monoclinic SnSi5 (space group No. 12) / LDA / unit cell volume (Z = 4) 523.4 Å³ / volume per atom 21.81 Å³
cubic MnCu3 (space group No. 221) / r²SCAN / unit cell volume 49.56 Å³ / number of formula units Z 1 / volume per atom 12.39 Å³
cubic Ba2AlNbO6 (space group No. 225) / GGA-PBEsol / unit cell volume 499.7 Å³ / number of atoms in the cell 40 / volume per atom 12.49 Å³
tetragonal NbSiAs (space group No. 129) / GGA-PBEsol / unit cell volume (Z = 2) 95.10 Å³ / volume per atom 15.85 Å³